When hexagonal Hf₃Al₃C₅(0001) deposited on fluorite-type PtIn₂(111) is calculated with r2SCAN+rVV10, the ideal work of separation is 2.02 J/m^2, the closest atomic contact across the interface is 2.62 Å and the ΔΦ (Hf₃Al₃C₅ relative to PtIn₂) is -1.49 eV.
When cubic cadmium fluoride (110) deposited on γ-Bi₂MoO₆(120) is calculated with r2SCAN+rVV10, the ideal work of separation is 0.833 J/m^2, the closest atomic contact across the interface is 2.14 Å and the interface dipole is -0.191 eV.
We ran r2SCAN+rVV10 on Pm-3m SrTiO3(100) on P42/nmc ZrO2(001) and found that its ideal work of separation is 1.68 J/m^2, its closest atomic contact across the interface is 1.92 Å and its interface dipole is -0.75 eV.
We ran r2SCAN+rVV10 on rock-salt lithium fluoride (100) deposited on NaCl-type holmium nitride (100) and found that its ideal work of separation is 0.479 J/m^2, its closest atomic contact across the interface is 2.12 Å and its interface dipole is -0.844 eV.